Calculations on CeThO4 [P4/mmm] with r2SCAN shifted to the HSE06 gap yield a static index of refraction (electronic only) of 2.23, an optical dielectric constant of 4.99, an optical constant n at 589 nm of 2.33, a long-wavelength birefringence of 0.002, a birefringence at 589 nm of 0.003 and a V_d of 16.
Calculations on C22H20N4O6 [P-1] with r2SCAN+rVV10 shifted to the HSE06 gap yield a static index of refraction (electronic only) of 1.84, an optical dielectric constant of 3.40, an optical constant n at 589 nm of 1.94, a long-wavelength birefringence of 0.674, a birefringence at 589 nm of 0.855 and a direct absorption edge (α = 1 μm⁻¹) of 3.45 eV.
With r2SCAN+rVV10 shifted to the HSE06 gap, we obtain for C20H24Br2N8O6S2 [P-1] a static index of refraction (electronic only) of 1.77, an optical dielectric constant of 3.13, an optical constant n at 589 nm of 1.83, a long-wavelength birefringence of 0.402, a birefringence at 589 nm of 0.512 and a V_d of 14.
Calculations on LiAl5Se8 [P-42m] with r2SCAN+rVV10 shifted to the HSE06 gap yield a static index of refraction (electronic only) of 2.31, an optical dielectric constant of 5.35, an optical constant n at 589 nm of 2.42, a long-wavelength birefringence of 0.005, a birefringence at 589 nm of 0.004 and a V_d of 17.
With r2SCAN shifted to the HSE06 gap, we obtain for Li3CrU2S6 [P-1] a static index of refraction (electronic only) of 3.23, an optical dielectric constant of 10.5, an optical constant n at 589 nm of 2.14, a long-wavelength birefringence of 1.398, a birefringence at 589 nm of 0.829 and a direct absorption edge (α = 1 μm⁻¹) of 0.91 eV.
Calculations on Tl2DyScS4 [P2/m] with r2SCAN shifted to the HSE06 gap yield a static index of refraction (electronic only) of 2.65, an optical dielectric constant of 7.00, an optical constant n at 589 nm of 2.86, a long-wavelength birefringence of 0.100, a birefringence at 589 nm of 0.133 and a direct absorption edge (α = 1 μm⁻¹) of 2.93 eV.
With r2SCAN shifted to the HSE06 gap, we obtain for Li3Bi2NpSe6 [C2/m] a static index of refraction (electronic only) of 2.89, an optical dielectric constant of 8.36, an optical constant n at 589 nm of 3.19, a long-wavelength birefringence of 0.090, a birefringence at 589 nm of 0.116 and a direct absorption edge (α = 1 μm⁻¹) of 2.56 eV.
Calculations on HoH2Br [R-3m] with r2SCAN+rVV10 shifted to the HSE06 gap yield a static index of refraction (electronic only) of 2.26, an optical dielectric constant of 5.11, an optical constant n at 589 nm of 2.41, a long-wavelength birefringence of 0.151, a birefringence at 589 nm of 0.256 and a direct absorption edge (α = 1 μm⁻¹) of 2.73 eV.
With r2SCAN+rVV10 shifted to the HSE06 gap, we obtain for Ba2SiAs2 [P2_1/c] a static index of refraction (electronic only) of 3.12, an optical dielectric constant of 9.73, an optical constant n at 589 nm of 3.44, a long-wavelength birefringence of 0.374, a birefringence at 589 nm of 1.536 and a direct absorption edge (α = 1 μm⁻¹) of 1.17 eV.
Calculations on KNa2P [Pmmn] with r2SCAN+rVV10 shifted to the HSE06 gap yield a static index of refraction (electronic only) of 2.53, an optical dielectric constant of 6.40, an optical constant n at 589 nm of 2.87, a long-wavelength birefringence of 0.178, a birefringence at 589 nm of 0.412 and a direct absorption edge (α = 1 μm⁻¹) of 1.11 eV.
With r2SCAN+U shifted to the HSE06 gap, we obtain for RbCrV2O7 [P2/c] a static index of refraction (electronic only) of 2.13, an optical dielectric constant of 4.55, an optical constant n at 589 nm of 2.21, a long-wavelength birefringence of 0.182, a birefringence at 589 nm of 0.212 and a V_d of 18.
Calculations on C7H5ClN2O3 [P2_1/c] with r2SCAN+rVV10 shifted to the HSE06 gap yield a static index of refraction (electronic only) of 1.85, an optical dielectric constant of 3.43, an optical constant n at 589 nm of 1.93, a long-wavelength birefringence of 0.311, a birefringence at 589 nm of 0.360 and a V_d of 14.